monoclinic C₆H₁₀N₃O₁₁P₂Tb (C2/c, no. 15) by r²SCAN+rVV10 -> incompressibility 34 GPa
Co4AgIr (P4/mmm) by r2SCAN meta-GGA -> heat of formation 0.2 eV atom⁻¹
Au2In3Al (P-4m2) by r2SCAN meta-GGA -> bare Drude plasma energy 7.38 eV, smallest principal value of unscreened ħω_p 7.24 eV, energy of the lowest-lying plasmon 10.75 eV, solar absorptivity of the opaque material 27 %, light transmittance τ_v of a 10 nm layer 16 %, hyperbolic window width 0.00 eV
orthorhombic Ti₂Ge (Pnma, no. 62) by r2SCAN meta-GGA -> C11 192 GPa, C12 111 GPa, C13 53.2 GPa, C22 227 GPa, C23 95.1 GPa, C33 245 GPa